Simulation summary

Crystal  Space group  Theory  Result
CsCl-type MgY  -  vdW-DF-cx  volume of the conventional unit cell 53.66 Å³; number of atoms in the cell 2
Cu$_2$O$_3$Zr  P$\bar{1}$  DFT-r2SCAN  volume of the conventional unit cell (72 atoms) 808.6 Å³
Bi4Te4SeS  P2/m  DFT (LDA)  volume of the conventional unit cell (10 atoms) 304.4 Å³
Ba$_2$O$_6$PbZr  Fm$\bar{3}$m  TM  volume of the conventional unit cell 613.2 Å³; number of formula units Z 4
FeGa$_4$Sc$_2$Sn$_2$  I4/mmm  DFT-r2SCAN  volume of the conventional unit cell 339.8 Å³; number of atoms in the cell 18
A-site-ordered perovskite Cu$_3$Fe$_4$LuO$_{12}$  -  r2SCAN+U  volume of the conventional unit cell (Z = 2) 397.2 Å³
Ti$_3$O$_5$ (trititanium pentoxide)  C2/m  DFT-r2SCAN  volume of the conventional unit cell (32 atoms) 367.4 Å³
Sc2FeAl4Si2  I4/mmm  DFT-r2SCAN  volume of the conventional unit cell 298.3 Å³; number of atoms in the cell 18
B1 barium selenide  -  DFT-PBEsol  volume of the conventional unit cell (8 atoms) 280.8 Å³; volume per atom 35.10 Å³
C$_{30}$H$_{24}$MnN$_4$O$_8$  P$\bar{1}$  r2SCAN+rVV10  volume of the conventional unit cell 643.9 Å³; number of atoms in the cell 67
B$_2$NP  P$\bar{6}$m2  PBE+D2  volume of the conventional unit cell (4 atoms) 46.73 Å³
BiInPd$_3$Sn  R3  OFR2  volume of the conventional unit cell (hexagonal axes) 365.4 Å³; number of atoms in the cell 18
BaMnCoP2  I-4m2  DFT-PBEsol  volume of the conventional unit cell (10 atoms) 173.5 Å³
NaBiS2  C2/c  r2SCAN+rVV10  volume of the conventional unit cell (16 atoms) 374.7 Å³
As$_3$Ca$_2$Pt$_7$Sc  I$\bar{4}$m2  DFT-r2SCAN  volume of the conventional unit cell (Z = 2) 475.0 Å³; volume per atom 18.27 Å³
Bi$_4$CaCu$_2$Sr  P4mm  DFT (LDA)  volume of the conventional unit cell 201.0 Å³; number of formula units Z 1